DFT results

CaZn4Ge3 in #123 by DFT (r2SCAN) → resistivity–mean free path product along the worst axis 37.1 ×10⁻¹⁶ Ω m²
BaSrLaBiO6 in #8 by G0W0+BSE → reflectivity R(λ = 589 nm) 12.79 %, real refractive index (589 nm) 2.114
Fe2AlGe in #123 by DFT (r2SCAN) → CIE 1976 lightness 73, CIELAB red-green coordinate a* 5, b* 0.00, C*_ab 5
YRuPd2Ga4 in #166 by DFT (r2SCAN) (remark: metallic, and in good metals electrons carry most of the heat) → B/G 2.38, longitudinal wave velocity 4.66 km/s, speed of sound (transverse waves) 2.42 km/s, average sound speed v_avg 2.71 km/s, Debye temperature 315 K, minimum lattice thermal conductivity 0.81 W/(m·K)
ScFe6Sn6(11-20) surface in #191 by DFT (r2SCAN) → vacuum work function 4.04 eV
CaRhSn2 in #63 by PBEsol + SOC → electron–phonon coupling constant λ 0.28, share of the total EPC constant due to the three lowest-frequency phonon branches 24 %, superconducting transition temperature 0.00 K, anisotropic superconducting transition temperature 0.00 K, electronic heat capacity coefficient renormalised by electron-phonon coupling 4.5 mJ/(K² mol of formula units), electronic density of states N(E_F) for both spin directions 0.38 per eV per atom
CaLaRhPd in #38 by DFT (r2SCAN) → elastic stiffness C44 23.4 GPa, elastic stiffness C55 29.6 GPa, elastic stiffness C66 25.4 GPa
Ge2STe in #160, external pressure of 2 GPa by DFT (LDA) → cell volume per atom 21.1 Å³ per atom